BEEF-vdW predicts that ZrW2O8 (zirconium tungstate) (P213) has a volume of the conventional unit cell (Z = 4) of 806.5 Å³. r2SCAN+U predicts that Sr2YMn2FeO9 (P-3c1) has a volume of the conventional unit cell (30 atoms) of 334.5 Å³. GGA-PBEsol gives Y2Sc2HfN5 (R-3m) a volume of the conventional unit cell (hexagonal axes) of 370.8 Å³ and a number of formula units Z of 3. optB88-vdW gives La2PN (P4/mmm) a volume of the conventional unit cell of 94.56 Å³ and a number of formula units Z of 1. r²SCAN gives Rh2Ge (Fm-3m) a volume of the conventional unit cell of 185.4 Å³, a number of atoms in the cell of 12 and a volume per atom of 15.45 Å³. PBE+U gives NiWO3F2 (Cmcm) a volume of the conventional unit cell of 368.2 Å³ and a number of formula units Z of 4. SOGGA predicts that CsSnF2Br (Cm) has a volume of the conventional unit cell (Z = 2) of 291.9 Å³ and a volume per atom of 29.19 Å³. HSE06+D3 gives As4Se4 (arsenic monoselenide) (P21/c) a volume of the conventional unit cell of 781.4 Å³ and a number of atoms in the cell of 32. GGA-PBE predicts that TaNb3P4 (Pm) has a volume of the conventional unit cell of 137.8 Å³ and a number of formula units Z of 1. GGA-PBEsol gives Ba3Sn2TiO9 (P4/mmm) a volume of the conventional unit cell (Z = 1) of 203.1 Å³. r²SCAN gives Ti2FeRu3Rh2B2 (Pbam) a volume of the conventional unit cell (20 atoms) of 248.4 Å³ and a volume per atom of 12.42 Å³. HSE predicts that Nb2Pd3Pt3 (C222) has a volume of the conventional unit cell (16 atoms) of 244.8 Å³ and a volume per atom of 15.30 Å³. r2SCAN+D4 predicts that AgBiI4 (silver tetraiodobismuthate) (P2/m) has a volume of the conventional unit cell (6 atoms) of 232.0 Å³. LDA gives In4NPSbAs (I-4) a volume of the conventional unit cell (Z = 2) of 390.5 Å³. GGA-PBEsol gives PbSi3C2Ge2 (Pmm2) a volume of the conventional unit cell of 142.3 Å³, a number of atoms in the cell of 8 and a volume per atom of 17.79 Å³. SevenNet-0 (machine-learned potential) gives La2AuGe3Si3 (Amm2) a volume of the conventional unit cell (Z = 2) of 394.4 Å³ and a volume per atom of 21.91 Å³. PET-MAD-S 1.6 (machine-learned potential) predicts that Hf3Ti3GeSi2 (P-62m) has a volume of the conventional unit cell of 156.2 Å³ and a number of atoms in the cell of 9. GGA-PBEsol predicts that TiSnS4 (Cmmm) has a volume of the conventional unit cell of 252.1 Å³, a number of formula units Z of 2 and a volume per atom of 21.01 Å³. HSE gives Cu16Cd7ZnSi8S32 (Cm) a volume of the conventional unit cell of 2476 Å³, a number of atoms in the cell of 128 and a volume per atom of 19.34 Å³. GGA-PBE gives La2PtI2 (P-3m1) a volume of the conventional unit cell (5 atoms) of 194.1 Å³. MACE-MPA-0 (machine-learned potential) gives ZrCoNiZn (F-43m) a volume of the conventional unit cell of 225.5 Å³ and a number of formula units Z of 4. r2SCAN+rVV10 gives Sn3Sb2Se6 (P-31m) a volume of the conventional unit cell of 312.3 Å³ and a number of formula units Z of 1. r2SCAN+D3(BJ) predicts that Zr3S4Te2 (C2/m) has a volume of the conventional unit cell of 477.5 Å³ and a number of atoms in the cell of 18. r2SCAN+rVV10 gives HfZr (Cmmm) a volume of the conventional unit cell (4 atoms) of 89.27 Å³.